Simulation summary

| Crystal | Space group | Functional | Remark | Result |
|---|---|---|---|---|
| NaSrPtH6 | F-43m | PBEsol | - | volume of the unit cell 406.1 Å³; number of formula units Z 4; volume per atom 11.28 Å³ |
| Al2CuNiRu2Ti2 | No. 115 | MS-PBEl | - | cell volume V (Z = 1) 108.4 Å³ |
| AlIn2As3 | No. 156 | PET-OMat-S (machine-learned potential) | - | cell volume V (6 atoms) 165.0 Å³; volume per atom 27.50 Å³ |
| HgAs2 | No. 92 | r²SCAN | - | cell volume V (Z = 8) 658.8 Å³ |
| Rh3PdCa2Ge2P2 | No. 5 | MACE-MPA-0 (machine-learned potential) | - | unit-cell volume 346.2 Å³; number of atoms in the cell 20 |
| B5N2As3 | No. 44 | PBE | - | unit cell volume 207.3 Å³; number of formula units Z 2 |
| VZr3Ta2N6 | No. 187 | LAK | - | unit cell volume 135.4 Å³; number of atoms in the cell 12 |
| SrLaNO | R3m | vdW-DF2 | - | volume of the unit cell (hexagonal axes) 232.3 Å³; number of formula units Z 3 |
| CsSbO2 | No. 15 | r²SCAN | - | unit cell volume (16 atoms) 385.1 Å³; volume per atom 24.07 Å³ |
| CoRu7 | No. 38 | PET-OMat-S (machine-learned potential) | - | cell volume V (Z = 2) 214.4 Å³; volume per atom 13.40 Å³ |
| lead(IV) sulfide | No. 205 | rev-vdW-DF2 | - | unit cell volume (12 atoms) 331.2 Å³ |
| GaCsSb4Si2Se12 | No. 122 | r2SCAN+rVV10 | - | unit-cell volume (80 atoms) 2682 Å³ |
| γ'-molybdenum monocarbide | No. 194 | r²SCAN | - | unit cell volume (8 atoms) 83.32 Å³; volume per atom 10.42 Å³ |
| NaCsPo | No. 129 | mBEEF | - | cell volume 264.3 Å³; number of atoms in the cell 6 |
| K2TaNbO6 | I4mm | LDA | - | unit cell volume (20 atoms) 247.3 Å³ |
| ordered Sn0.5Si0.5O2 | No. 187 | PBE | - | unit cell volume (12 atoms) 273.7 Å³; volume per atom 22.81 Å³ |
| K2CoCl6 | Fm-3m | PBE | - | unit cell volume (Z = 4) 936.4 Å³ |
| GeZrO3 | No. 221 | RPBE | - | volume of the conventional unit cell 71.92 Å³; number of formula units Z 1 |
| CoCd2Na3O6 | No. 12 | r2SCAN+U | - | unit cell volume 282.2 Å³; number of atoms in the cell 24 |
| TaNSe | No. 14 | SevenNet-0 (machine-learned potential) | doubtful: it relaxed to a cell whose proportions differ from the given one's by over 8% | conventional cell volume 174.4 Å³; number of atoms in the cell 12; volume per atom 14.53 Å³ |
| Fe2CaB2 | No. 139 | PBE | - | unit cell volume (10 atoms) 131.4 Å³; volume per atom 13.14 Å³ |
| vanadium diphosphide | No. 191 | r²SCAN | - | volume of the unit cell 38.69 Å³; number of formula units Z 1; volume per atom 12.90 Å³ |
| CePtGe | I41md | r²SCAN | - | unit cell volume 267.5 Å³; number of atoms in the cell 12 |
| ZnAg2Pd2 | No. 139 | PBEsol | - | unit-cell volume (10 atoms) 150.2 Å³ |
| In4Pd3RhSr2 | No. 115 | r²SCAN | - | unit cell volume 231.1 Å³; number of formula units Z 1 |
| W2HI2Br3 | No. 12 | r2SCAN+U+rVV10 | - | unit cell volume (32 atoms) 997.8 Å³ |
| Ir2Sn | Pnma | SevenNet-0 (machine-learned potential) | - | conventional cell volume (Z = 4) 197.4 Å³ |
| Nb5Sr2NaO10 | No. 26 | r²SCAN | - | conventional cell volume 928.8 Å³; number of atoms in the cell 72 |
| Ag2Cr2SiS6 | C2/m | PET-OMat-S (machine-learned potential) | not the ground state | volume of the conventional unit cell (Z = 2) 455.1 Å³; volume per atom 20.68 Å³ |
| Li3SeH | No. 221 | r²SCAN | - | volume of the conventional unit cell (Z = 1) 60.22 Å³; volume per atom 12.04 Å³ |
| PdBeI4 | No. 72 | r²SCAN | - | unit cell volume (Z = 4) 974.4 Å³ |
| GeSi7 | No. 115 | GFN1-xTB (tight binding) | - | volume of the unit cell 177.9 Å³; number of formula units Z 1; volume per atom 22.24 Å³ |